## Ti2GeSi3 (C2221), Ge 3d5/2
HSE06 hybrid DFT results
binding energy EB (EF = 0): 28.66 eV

## Y4Mg3Ni2 (P2/m), Ni 2p, reference: NiAl, in space group 221
r2SCAN meta-GGA results
binding energy EB (EF = 0): 852.50 eV
core-level ΔEb: -0.30 eV
initial-state term of the binding energy shift ΔEB: -0.23 eV
final-state relaxation component of ΔBE: -0.07 eV

## MoAlB MAB phase, Mo 3d5/2
HSE06 hybrid DFT results
binding energy EB (EF = 0): 226.83 eV

## C49 zirconium disilicide, Zr 3d, reference: zirconium, in space group 194
r2SCAN meta-GGA results
binding energy EB (EF = 0): 179.09 eV
core-level ΔEb: 0.29 eV
initial-state term of the binding energy shift ΔEB: 0.06 eV
final-state relaxation component of ΔBE: 0.23 eV

## orthorhombic SrNbO3, Nb 3d, reference: niobium, in space group 229
r2SCAN meta-GGA results
binding energy EB (EF = 0): 204.71 eV
core-level ΔEb: 2.41 eV
initial-state term of the binding energy shift ΔEB: 2.92 eV
final-state relaxation component of ΔBE: -0.51 eV

## Fe8As (I4/mmm), Fe 2p, reference: LaFePO, in space group 129
r2SCAN meta-GGA results
binding energy EB (EF = 0): 707.19 eV
core-level ΔEb: 0.39 eV
initial-state term of the binding energy shift ΔEB: 0.20 eV
final-state relaxation component of ΔBE: 0.18 eV